Simulation summary

| Crystal | Symmetry | System | Theory | Mixing energy [meV/atom] | Interaction parameter [eV per shared site] | Density [g/cm³] | Volume above Vegard's law [%] |
|---|---|---|---|---|---|---|---|
| Ge$_{1-x}$Sn$_{x}$ (x = 0.5) | Fd$\bar{3}$m | random solid solution | r2SCAN meta-GGA | 54.0 | 0.216 | 5.53 | 0.3 |